tetragonal La₂Rh₄AgSb₃ in P4̄m2 was studied in r²SCAN, where its elastic constant (C11) equals 170 GPa, its elastic constant (C12) equals 79.4 GPa, its elastic constant (C13) equals 117 GPa, its elastic constant (C33) equals 165 GPa, its elastic constant (C44) equals 42.0 GPa and its elastic constant (C66) equals 27.4 GPa.
Within r²SCAN, hexagonal La₅Pb₃S in P6₃/mcm is found to have an elastic constant (C11) of 112 GPa, an elastic constant (C12) of 35.1 GPa, an elastic constant (C13) of 35.6 GPa, an elastic constant (C33) of 71.9 GPa and an elastic constant (C44) of 29.9 GPa.
Within r²SCAN, tetragonal CaPtAgGa₂ in P4/nmm is found to have an elastic constant (C11) of 98.5 GPa, an elastic constant (C12) of 74.8 GPa, an elastic constant (C13) of 83.1 GPa, an elastic constant (C33) of 130 GPa, an elastic constant (C44) of 30.2 GPa and an elastic constant (C66) of 23.4 GPa.
Within r²SCAN, rhombohedral YHf₂Zn₉ in R3̄m is found to have an elastic constant (C11) of 184 GPa, an elastic constant (C12) of 66.2 GPa, an elastic constant (C13) of 70.7 GPa, an elastic constant (C33) of 181 GPa, an elastic constant (C44) of 66.9 GPa and an elastic constant (C14) of -3.0 GPa.
triclinic SrFeF₆ in P1̄ was studied in r2SCAN+U, where its elastic constant (C24) equals 2.3 GPa, its elastic constant (C25) equals 12.1 GPa, its elastic constant (C26) equals -4.5 GPa, its elastic constant (C34) equals 28.2 GPa, its elastic constant (C35) equals 13.7 GPa and its elastic constant (C36) equals -5.0 GPa.
tetragonal ordered Hg₀.₅Zn₀.₅Te in P4̄m2 was studied in r2SCAN+rVV10 and r2SCAN, where its elastic constant (C11) equals 76.3 GPa, its elastic constant (C12) equals 26.1 GPa, its elastic constant (C13) equals 40.6 GPa, its elastic constant (C33) equals 63.0 GPa, its elastic constant (C44) equals 24.4 GPa and its elastic constant (C66) equals 11.0 GPa.
orthorhombic PtAu₂Zn₄ in Cmmm was studied in r²SCAN, where its elastic constant (C11) equals 145 GPa, its elastic constant (C12) equals 123 GPa, its elastic constant (C13) equals 111 GPa, its elastic constant (C22) equals 207 GPa, its elastic constant (C23) equals 83.7 GPa and its elastic constant (C33) equals 172 GPa.
Within r²SCAN, β-lithium nitridoborate is found to have an elastic constant (C44) of 45.2 GPa, an elastic constant (C55) of 35.0 GPa, an elastic constant (C66) of 60.3 GPa, an elastic constant (C15) of 25.4 GPa, an elastic constant (C25) of -7.6 GPa and an elastic constant (C35) of -4.2 GPa.
Within r²SCAN, tetragonal MnAu₆ in P4/mmm is found to have an elastic constant (C11) of 147 GPa, an elastic constant (C12) of 122 GPa, an elastic constant (C13) of 110 GPa, an elastic constant (C33) of 159 GPa, an elastic constant (C44) of 39.3 GPa and an elastic constant (C66) of 45.1 GPa.
C12H14N2O3S in P-1 was studied in r2SCAN+rVV10, where its elastic constant (C45) equals -1.1 GPa, its elastic constant (C46) equals -1.4 GPa and its elastic constant (C56) equals 2.4 GPa.
La6InTe5 in C2/m was studied in r2SCAN+rVV10, where its elastic constant (C46) equals 23.3 GPa.
Within r²SCAN, tetragonal LaRh₃As in I4mm is found to have an elastic constant (C11) of 209 GPa, an elastic constant (C12) of 116 GPa, an elastic constant (C13) of 130 GPa, an elastic constant (C33) of 221 GPa, an elastic constant (C44) of 43.6 GPa and an elastic constant (C66) of 64.2 GPa.